DFT results

DFT-r2SCAN predicts that Ca1 Ge1 Lu1 Pd6 [No. 160] has a unit cell volume (hexagonal axes, Z = 3) of 478.2 Å³.

rev-vdW-DF2 predicts that I2 Sn1 [No. 62] has a unit cell volume of 475.5 Å³, a number of atoms in the cell of 12 and a volume per atom of 39.63 Å³.

SevenNet-0 (machine-learned potential) gives CaLaAu2As2 [P-3m1] a unit cell volume (Z = 1) of 141.0 Å³ and a volume per atom of 23.50 Å³.

DFT-r2SCAN predicts that Cu1 Mn1 Pd2 [No. 225] has a unit cell volume of 224.6 Å³ and a number of atoms in the cell of 16.

DFT-PBEsol predicts that Al1 As4 B1 Ga2 [No. 6] has a unit cell volume of 162.1 Å³ and a number of formula units Z of 1.

DFT-PBEsol gives NbRh [P2/m] a unit cell volume (Z = 3) of 92.20 Å³.

PBE+U gives EuZn3Al7 [R-3c] a unit cell volume (hexagonal axes) of 1214 Å³, a number of atoms in the cell of 66 and a volume per atom of 18.39 Å³.

r²SCAN+rVV10 predicts that Ag2 Sb3 Sr3 [No. 63] has a unit cell volume of 928.6 Å³ and a number of formula units Z of 4.

DFT-PBEsol gives Cd1 Se4 Zn3 [No. 156] a unit cell volume of 189.8 Å³ and a number of formula units Z of 1.

DFT-PBE gives ordered SnS$_{0.2}$Te$_{0.8}$ [No. 139] a unit cell volume (20 atoms) of 629.2 Å³ and a volume per atom of 31.46 Å³.

r²SCAN+rVV10 predicts that Bi1 In2 Te1 [No. 166] has a unit cell volume (hexagonal axes) of 357.2 Å³, a number of formula units Z of 3 and a volume per atom of 29.77 Å³.

r²SCAN+rVV10 predicts that Cu1 O6 Sc2 Te1 [No. 7] has a unit cell volume of 937.6 Å³ and a number of formula units Z of 8.

DFT-PBEsol gives O5 S1 Sr1 Ta2 [No. 8] a unit cell volume of 281.1 Å³, a number of atoms in the cell of 18 and a volume per atom of 15.62 Å³.

rSCAN gives C1 W1 [No. 129] a unit cell volume (4 atoms) of 41.54 Å³ and a volume per atom of 10.38 Å³.

DFT-PBEsol gives Ca2 Ga1 Na1 O4 [No. 121] a unit cell volume (Z = 2) of 234.7 Å³ and a volume per atom of 14.67 Å³.

MACE-MPA-0 (machine-learned potential) predicts that Mg6ZnSe7 [R-3m] has a unit cell volume (hexagonal axes) of 865.5 Å³, a number of formula units Z of 3 and a volume per atom of 20.61 Å³.

BEEF-vdW gives Ag1 Ba1 Ge2 Zn1 [No. 119] a unit cell volume of 235.5 Å³, a number of atoms in the cell of 10 and a volume per atom of 23.55 Å³.

optB86b-vdW predicts that Hf2 Ru1 [No. 123] has a unit cell volume of 109.8 Å³ and a number of formula units Z of 2.

DFT-r2SCAN predicts that Mn2 N1 Sc1 [No. 129] has a unit cell volume of 103.7 Å³ and a number of atoms in the cell of 8.

optB88-vdW predicts that Ge3 Pt4 Si1 [No. 6] has a unit cell volume of 135.3 Å³, a number of formula units Z of 1 and a volume per atom of 16.92 Å³.

DFT-PBEsol predicts that TiGeSi [C2/c] has a unit cell volume of 175.5 Å³ and a number of atoms in the cell of 12.

PET-OMAD-S (machine-learned potential) predicts that Ge1 Si1 [No. 119] has a unit cell volume of 66.51 Å³ and a number of formula units Z of 2.

PET-OMat-S (machine-learned potential) gives Sr2Cu2Al [R-3m] a unit cell volume (hexagonal axes) of 441.0 Å³, a number of formula units Z of 3 and a volume per atom of 29.40 Å³.

DFT-PBEsol predicts that Be1 S2 Zn1 [No. 186] has a unit cell volume of 133.5 Å³, a number of atoms in the cell of 8 and a volume per atom of 16.69 Å³.